DFT results

[DFT-PBEsol] HfO2 (space group #137), 2.5 GPa: direction-averaged CLTE at room temperature = 9.316 10⁻⁶/K, linear thermal expansion coefficient perpendicular to the c axis at room temperature = 8.031 10⁻⁶/K, CTE ∥ c at room temperature = 11.88 10⁻⁶/K, overall Grueneisen parameter (T = 300 K) = 2.054, Cp (300 K) = 57.36 J/(mol K); vs observed: HfO2 (monoclinic, P21/c) at ambient pressure: linear thermal expansion coefficient 5.8 10⁻⁶/K (ceramic, mean up to the upper temperature); HfO2 (phase not stated) at ambient pressure: linear thermal expansion coefficient 6.3 10⁻⁶/K, linear thermal expansion coefficient 5.9 10⁻⁶/K, heat capacity 60.3 J/(mol K) (298 K)
[PBEsol+DMFT] Pd3NiSn2Sb6 (space group R-3), +0.5% biaxial strain in the (10-10) plane: Sommerfeld coefficient γ = 8.36 mJ/(mol K²)